DFT results

We ran r2SCAN on α-ThSi2-type lanthanum digermanide and found that its density ρ is 6.52 g/cm3, its signed distance to the hull of all other phases (positive above) is 14 meV/atom, its E_coh per atom is 4.64 eV atom⁻¹ and its DOS(E_F) is 0.39 per eV per atom. When LaGe2 (I41/amd) is measured, the density is 7.059 g/cm³ (α-ThSi2 type, pycnometric).
When YRh₃C [Pm-3m] is calculated with r2SCAN, the density ρ is 9.51 g/cm3, the signed distance to the hull of all other phases (positive above) is 8 meV/atom, the E_coh per atom is 6.16 eV atom⁻¹ and the DOS(E_F) is 0.09 per eV per atom.